Calculated properties

HSE06 predicts that Li7OsO6 (space group P1) has a calculated minimum vertical gap between the valence and conduction bands of 2.89 eV. r2SCAN predicts that the XPS O 1s signal of SrGaO(BO3) (space group Pccn) (reference: IrO2, in space group 136) has a BE relative to the VBM of 528.84 eV, a core-electron binding energy shift (ΔCEBE) of -1.16 eV, an initial-state contribution to the binding energy shift of -3.73 eV and a final-state part of the XPS binding energy shift of 2.57 eV.